DFT results

| formula | symmetry | system | method | result |
|---|---|---|---|---|
| (21-30)-oriented strontium oxychloride surface | P63mc, No. 186 | outermost layer Cl, subsurface Cl (out of SrOCl), Cl, half a plane of Sr, Sr, 2 Cl, half a plane of Sr, SrO (out of SrOCl) and Cl | r2SCAN+rVV10 | outer atoms move out from slab middle (Cl) -0.03 Å |
| (110)-oriented BaNb5O8 surface | P4/m, No. 83 | outermost layer O (out of NbO2), subsurface NbO (out of NbO2), NbO2 and BaNb | r2SCAN | outer atoms move out from slab middle (O) -0.06 Å |
| (110)-oriented LaNiSb surface | F-43m, No. 216 | outermost layer LaNiSb, subsurface LaNiSb | r2SCAN | outer atoms move out from slab middle (La) 0.12 Å; outer atoms move out from slab middle (Ni) -0.34 Å; outer atoms move out from slab middle (Sb) 0.02 Å |
| (001)-oriented SmOs4B4 surface | P42/n, No. 86 | outermost layer Os2B2, subsurface Sm | r2SCAN | outer atoms move out from slab middle (B) -0.16 Å; outer atoms move out from slab middle (Os) -0.16 Å |
| (11-20)-oriented Sr3YCoO6 surface | R-3c, No. 167 | outermost layer 2 Sr, subsurface 2 O | r2SCAN+U | outer atoms move out from slab middle (Sr) -0.19 Å |
| (100)-oriented Sc8CoNi2 surface | C2/m, No. 12 | outermost layer half a plane of Co, subsurface Sc | r2SCAN | outer atoms move out from slab middle (Co) -1.31 Å |
| (100)-oriented Zr2Al3 surface | Fdd2, No. 43 | outermost layer ZrAl, subsurface Al | r2SCAN | outer atoms move out from slab middle (Al) -0.02 Å; outer atoms move out from slab middle (Zr) -0.15 Å |
| (100)-oriented NdMnGeH surface | P4/nmm, No. 129 | outermost layer NdMnGeH, subsurface NdMnGeH | r2SCAN | outer atoms move out from slab middle (Nd) -0.15 Å; outer atoms move out from slab middle (Mn) -0.07 Å; outer atoms move out from slab middle (Ge) 0.03 Å; outer atoms move out from slab middle (H) -0.10 Å |
| (001)-oriented low-temperature Mn4Al11 surface | - | outermost layer Mn, subsurface 2 Al | r2SCAN | outer atoms move out from slab middle (Mn) 0.00 Å |
| (010)-oriented Ir4ZnB3 surface | Pmmm, No. 47 | outermost layer half a plane of Ir2B, subsurface Ir2ZnB2 | r2SCAN | outer atoms move out from slab middle (Ir) -0.24 Å; outer atoms move out from slab middle (B) -0.72 Å |
| (11-1)-oriented wolframite indium tantalate surface | P2/c, No. 13 | outermost layer O, subsurface O and O | r2SCAN | outer atoms move out from slab middle (O) -0.08 Å |
| V8Zn | I4/mmm | (101) surface, ending in 3 V over V2Zn | r2SCAN | outer atoms move out from slab middle (V) -0.12 Å |
| (001)-oriented LaIrIn2 surface | Cmcm, No. 63 | outermost layer In, subsurface LaIr | r2SCAN | outer atoms move out from slab middle (In) -0.12 Å |
| (1-10)-oriented CaSi2B2O8 surface | P-1, No. 2 | outermost layer 2 B, subsurface CaO4 | r2SCAN | outer atoms move out from slab middle (B) -0.23 Å |
| (110)-oriented Tm2MgSe4 spinel surface | - | outermost layer half a plane of Tm, subsurface Se | r2SCAN+rVV10 | outer atoms move out from slab middle (Tm) -0.29 Å |
| LuNb6Cl18 | R-3 | (01-12) surface, ending in 2 Cl over Cl | r2SCAN+rVV10 | outer atoms move out from slab middle (Cl) 0.04 Å |
| (100)-oriented Mg2PdIn surface | P4/mmm, No. 123 | outermost layer half a plane of PdIn, subsurface 2 Mg | r2SCAN | outer atoms move out from slab middle (Pd) -0.16 Å; outer atoms move out from slab middle (In) 0.15 Å |
| (001)-oriented V2SiO5 surface | Fddd, No. 70 | outermost layer half a plane of V, subsurface 2 O | r2SCAN+U | outer atoms move out from slab middle (V) -0.52 Å |
| BaZr2F10 | C2/c | (010) surface, ending in 2 F over BaF2 | r2SCAN | outer atoms move out from slab middle (F) -0.04 Å |
| (100)-oriented Pd3As surface | I-4, No. 82 | outermost layer Pd, subsurface As | r2SCAN | outer atoms move out from slab middle (Pd) -0.26 Å |
| (110)-oriented AuBe12 surface | I4/mmm, No. 139 | outermost layer half a plane of Be, subsurface 2 Be and 2 Be | r2SCAN | outer atoms move out from slab middle (Be) -0.19 Å |
| (11-20)-oriented 3R-silver ferrite surface | - | outermost layer AgFeO2, subsurface AgFeO2 | r2SCAN+U | outer atoms move out from slab middle (O) -0.01 Å; outer atoms move out from slab middle (Fe) -0.21 Å; outer atoms move out from slab middle (Ag) -0.07 Å |
| (001)-oriented Li4Sr3Si2N6 surface | C2/m, No. 12 | outermost layer half a plane of Sr, subsurface 2 Li | r2SCAN | outer atoms move out from slab middle (Sr) -0.24 Å |
| LaNi2B2C | I4/mmm | (101) surface, ending in half a plane of La over Ni | r2SCAN | outer atoms move out from slab middle (La) -0.15 Å |